Within DFT (r2SCAN), NbO(PO4) (Pna21) is found to have a volume of the unit cell (Z = 4) of 406.3 Å³.
Within DFT (PBEsol), ilmenite zinc tin trioxide is found to have a unit cell volume (hexagonal axes, Z = 6) of 343.6 Å³ and a volume per atom of 11.45 Å³.
Within DFT (PBEsol), ordered Sn0.5Si0.5O2 (Pmmm, No. 47) is found to have a cell volume of 121.8 Å³ and a number of atoms in the cell of 12.
yttrium orthoniobate (Cmmm, No. 65) was studied in MACE-MPA-0 (machine-learned potential), where its volume of the conventional unit cell equals 165.2 Å³ and its number of formula units Z equals 2.